Ag2TeSe2S in #14 by HSEsol -> calculated band gap 1.24 eV
sodium ozonide in #44 by PBEsol -> calculated band gap 0.95 eV
KNaAu2H6 in I-4m2 by HSE06 -> calculated band gap 1.68 eV
2H-copper indium oxide by r2SCANh -> calculated band gap 1.45 eV
cubic perovskite KTO by PBE -> calculated band gap 2.18 eV; vs experiment: band gap = 3.5 eV (perovskite, approximate)
IrCo2Ga3(110) surface in #123, 8.3 Å slab by PBEsol -> calculated band gap 0.00 eV
Ni2TiTe2 in #166 by r2SCAN+rVV10 -> calculated band gap 0.00 eV
AgPtF6 in #2 by HSE06 -> calculated band gap 1.67 eV
SrRhSnF in #129 by r²SCAN -> calculated band gap 0.00 eV
BeVO2(PO4) in #1 by TASK -> calculated band gap 3.76 eV
ordered Na0.75Li0.25S in #156, (0001) plane strained biaxially by +1% by r2SCAN0 -> calculated band gap 3.37 eV
BaSrCa2Te4 in P63/mmc by HSE06 -> calculated band gap 2.16 eV